According to r²SCAN+rVV10, ScGeTe3 (space group R-3) has a shear modulus of 17 GPa and a tensile modulus of 43 GPa. According to DFT-r2SCAN, GaCuPdBa (space group R3m) has a shear modulus of 19.8 GPa, a tensile modulus of 53.2 GPa, a Poisson ratio of 0.35, a density ρ of 6.70 g/cm^3, a bulk modulus (K) of 56.4 GPa and a universal anisotropy of 1.9. At the r²SCAN+rVV10 level, La6SeS5 (space group C2/m) shows a shear modulus of 41.0 GPa, a tensile modulus of 106 GPa, a Poisson ratio of 0.29, a density ρ of 5.77 g/cm^3, a bulk modulus (K) of 85.1 GPa and a universal anisotropy of 2.7. At the DFT-r2SCAN level, CoKO2 (space group P63/mmc) shows a shear modulus of 90 GPa and a tensile modulus of 225 GPa.